DFT results

| Compound | Space group | Theory | Result |
|---|---|---|---|
| monoclinic CoHf2RhSb2 | Pm | r²SCAN | hole mass (along b) 0.49 m_e; hole mass (at 4° from a) 0.65 m_e; hole mass (at 4° from the normal to the ab plane) 4.0 m_e |
| orthorhombic B3GeO7Rb | Pna21 | r²SCAN | hole mass (along a) 8.8 m_e; hole mass (along b) 11 m_e; hole mass (along c) 13 m_e |
| orthorhombic AuBr2Cl2K2 | Fmmm | r2SCAN+rVV10 | hole mass (along b) 0.67 m_e; hole mass (along c) 5.3 m_e |
| monoclinic As2ClLu5O10 | C2/m | r²SCAN | hole mass (at 8° from a) 1.4 m_e; hole mass (at 8° from the normal to the ab plane) 10 m_e; hole mass (along b) 12 m_e |
| TlYCrBr6 | C2 | r2SCAN+U+rVV10 | hole mass (at 5° from [10−1]) 2.3 m_e; hole mass (along b) 12 m_e; hole mass (at 3° from [101]) 43 m_e |
| monoclinic HgO7P2Zn | C2 | r²SCAN | hole mass (at 16° from [101]) 0.87 m_e; hole mass (along b) 1.3 m_e; hole mass (at 6° from [10−1]) 13 m_e |
| tetragonal Mg14NiO16V | P4/mmm | r2SCAN+U | hole mass (along c) 29 m_e |
| triclinic C12H18Cd3N12O2S4 | P-1 | r2SCAN+rVV10 | hole mass (at 25° from a) 3.1 m_e; hole mass (at 20° from b) 5.7 m_e; hole mass (at 3° from the normal to the ab plane) 32 m_e |
| CsPa2Br8 | P-1 | r2SCAN+rVV10 | hole mass (at 2° from [1−10]) 11 m_e |
| C30H28O4S4 | P-1 | r2SCAN+rVV10 | hole mass (at 9° from [011]) 6.4 m_e; hole mass (at 4° from [01−1]) 12 m_e |
| monoclinic C8H10O5 | P21 | r2SCAN+rVV10 | hole mass (along b) 9.2 m_e; hole mass (at 10° from a) 9.5 m_e; hole mass (at 10° from the normal to the ab plane) 18 m_e |
| trigonal Br6NaRbTc | P-31c | r2SCAN+rVV10 | hole mass (in the ab plane) 12 m_e; hole mass (along c) 21 m_e |